According to r²SCAN+D3(BJ)-ATM+SOC, Rb2MgSiS4 (space group I-42m, No. 121) has a volume per atom of 25.0 A^3/atom.